Simulation summary

Calculations on Ba₂ScAsO₆ [Fm3̄m, cubic] with r²SCAN yield a bulk over shear modulus of 1.52, a longitudinal sound speed of 6.92 km/s, a transverse sound speed of 4.10 km/s, a mean sound speed of 4.54 km/s, a Debye temperature of 577 K and a minimum lattice thermal conductivity of 1.5 W/(m K).
With r²SCAN, we obtain for Zr3CS3 [P21/m] (remark: metallic, and in good metals electrons carry most of the heat) a bulk over shear modulus of 1.36, a longitudinal sound speed of 6.07 km/s, a transverse sound speed of 3.70 km/s, a mean sound speed of 4.09 km/s, a Debye temperature of 461 K and a minimum lattice thermal conductivity of 1.1 W/(m K).
Calculations on Ag₃In₂SbSe₆ [P3̄m1, trigonal] with r²SCAN (remark: metallic, and in good metals electrons carry most of the heat) yield a bulk over shear modulus of 2.97, a longitudinal sound speed of 3.62 km/s, a transverse sound speed of 1.74 km/s, a mean sound speed of 1.96 km/s, a Debye temperature of 206 K and a minimum lattice thermal conductivity of 0.49 W/(m K).
Calculations on C₁₁H₂₀N₂O₄ [P1̄, triclinic] with r2SCAN+rVV10 yield a bulk over shear modulus of 1.79, a longitudinal sound speed of 4.15 km/s, a transverse sound speed of 2.35 km/s, a mean sound speed of 2.61 km/s, a Debye temperature of 401 K and a minimum lattice thermal conductivity of 1.3 W/(m K).
Calculations on ZrNi₂Ga₃ [P6/mmm, hexagonal] with r²SCAN (remark: metallic, and in good metals electrons carry most of the heat) yield a bulk over shear modulus of 1.78, a longitudinal sound speed of 5.78 km/s, a transverse sound speed of 3.28 km/s, a mean sound speed of 3.65 km/s, a Debye temperature of 446 K and a minimum lattice thermal conductivity of 1.2 W/(m K).
With r²SCAN, we obtain for Mg2In8Bi [P4/mmm] (remark: metallic, and in good metals electrons carry most of the heat) a bulk over shear modulus of 5.64, a longitudinal sound speed of 2.79 km/s, a transverse sound speed of 1.06 km/s, a mean sound speed of 1.20 km/s, a Debye temperature of 120 K and a minimum lattice thermal conductivity of 0.31 W/(m K).
Calculations on Zr₄Co₇Ga₆ [Im3̄m, cubic] with r²SCAN (remark: metallic, and in good metals electrons carry most of the heat) yield a bulk over shear modulus of 1.83, a longitudinal sound speed of 5.47 km/s, a transverse sound speed of 3.07 km/s, a mean sound speed of 3.42 km/s, a Debye temperature of 416 K and a minimum lattice thermal conductivity of 1.1 W/(m K).
Calculations on TiMoGaC [P6₃mc, hexagonal] with r²SCAN (remark: metallic, and in good metals electrons carry most of the heat) yield a bulk over shear modulus of 1.49, a longitudinal sound speed of 6.99 km/s, a transverse sound speed of 4.16 km/s, a mean sound speed of 4.61 km/s, a Debye temperature of 579 K and a minimum lattice thermal conductivity of 1.5 W/(m K).